DFT results

r2SCAN gives WNi3 (I4/mmm) a volume of 12 Å³/atom.

rev-vdW-DF2 predicts that In3SbTe2 (Immm) has a softest optical mode frequency at q = 0 (negative if unstable) of 35.63 cm-1.

r2SCAN gives a complex of a F dopant on an O site and a Mg dopant on an Al site (F_O–Mg_Al) in theta-Al2O3 an E_rel (lowest found at r = 3.41 Å, q = 0, zero at the nearest pair) of 0.44 eV, an E_rel (lowest found at r = 3.58 Å, q = 0, zero at the nearest pair) of 0.55 eV and an E_rel (lowest found at r = 4.2 Å, q = 0, zero at the nearest pair) of 0.55 eV.

r2SCAN+rVV10 gives Ga2SiTe (I-42d) (temperature: 300) a lattice thermal conductivity along the most conductive direction at 300 K (BTE, r2SCAN) of 12.76 W/m·K, a Tr(κ_L)/3 of the isotopically pure material at 300 K (BTE, r2SCAN functional) of 12.65 W/m·K, a τ_4ph⁻¹/τ_tot⁻¹ for heat-carrying modes (r2SCAN-BTE, T = 300 K) of 9.4 %, a cutoff MFP giving half of the total lattice thermal conductivity at 300 K by the BTE with the r2SCAN meta-GGA of 160.6 nm, a κ_L along a at 300 K (BTE, r2SCAN) of 12.76 W/m·K and a lattice contribution to the thermal conductivity along b at 300 K (Boltzmann transport, r2SCAN meta-GGA) of 12.76 W/m·K.